Simulation summary

Compound & Space group & Method & Unit cell volume (20 atoms) [Å³] \\
\hline
hafnium mercury hydride (Hf$_{7}$Hg$_{2}$H) & #139 & r2SCAN & 397.6 \\